Computed values

SmErCr2O8 (F222) by r2SCAN+U shifted to the HSE06 gap -> RI at 589 nm (along a) 2.62, n (E ∥ b, λ = 589 nm) 2.44, refractive index along the c axis at 589 nm 2.46
TlK₃Rb₂F₆ (C2/m, monoclinic) by r2SCAN shifted to the HSE06 gap -> refractive index at 589 nm at 21° to the c axis 1.55, index of refraction at 34° to the a-axis for a wavelength of 589 nm 1.55, n (E ∥ b, λ = 589 nm) 1.56
Ac₂YRb₃O₆ (C2/m, monoclinic) by r2SCAN shifted to the HSE06 gap -> index of refraction at 589 nm for light polarized perpendicular to the ab-plane 1.83, RI at 589 nm (along a) 1.89, n (E ∥ b, λ = 589 nm) 1.89
YKSiS₄ (P2₁, monoclinic) by r2SCAN shifted to the HSE06 gap -> refractive index approximately perpendicular to (001) at a wavelength of 589 nm 2.15, n (E ∥ b, λ = 589 nm) 2.19, index of refraction at 4° to the a-axis for a wavelength of 589 nm 2.25